1. Ru2Si3 (space group Pbcn): revPBE+D3 volume of the conventional unit cell (Z = 8) 532.4 Å³
2. RbAgHgSe2 (space group I-4m2, no. 119): r2SCAN meta-GGA cell volume V 278.5 Å³, number of atoms in the cell 10
3. MgSn2HgS4 (space group P2/m, no. 10): PET-OMAD-S (machine-learned potential) cell volume 169.6 Å³, number of atoms in the cell 8, volume per atom 21.20 Å³
4. Ir4Zn3Al (space group Im-3m, no. 229): r2SCAN meta-GGA unit cell volume (16 atoms) 215.8 Å³
5. GaCuS2 (space group R-3m, no. 166): DFT (PBEsol) unit cell volume (hexagonal axes, 12 atoms) 230.0 Å³
6. Mg6Ti2NbPb3 (space group C2/m, no. 12): HISS cell volume 487.8 Å³, number of atoms in the cell 24
7. OsSi2P4 (space group P1, no. 1): r2SCAN meta-GGA conventional cell volume (7 atoms) 114.5 Å³
8. ScNi2Ge2 (space group I4/mmm): r2SCAN meta-GGA volume of the unit cell (Z = 2) 148.7 Å³
9. NiPtO2 (space group R-3m, no. 166): r2SCAN meta-GGA unit cell volume (hexagonal axes, Z = 3) 127.7 Å³, volume per atom 10.64 Å³
10. Li2Mg3Si2 (space group P4_2mc, no. 105): r²SCANh unit cell volume (Z = 2) 257.2 Å³
11. Zr2MoTiSi4 (space group Pm): r2SCAN meta-GGA volume of the unit cell 127.9 Å³, number of atoms in the cell 8, volume per atom 15.99 Å³
12. Sc4TiMnNi6 (space group P-3m1, no. 164): PET-OMat-S (machine-learned potential) unit cell volume (Z = 1) 174.8 Å³
13. Cs2AsP2 (space group Fmmm, no. 69): r2SCAN meta-GGA volume of the unit cell (40 atoms) 1506 Å³, volume per atom 37.65 Å³
14. Hf2Ga3 (space group Fdd2): r2SCAN meta-GGA unit cell volume 694.8 Å³, number of formula units Z 8, volume per atom 17.37 Å³
15. CaMg3Ge8O20 (space group Pm, no. 6): r2SCAN meta-GGA cell volume (32 atoms) 329.5 Å³, volume per atom 10.30 Å³
16. AgBi2Cl8 (space group P-1): r²SCAN+rVV10 volume of the unit cell (11 atoms) 330.2 Å³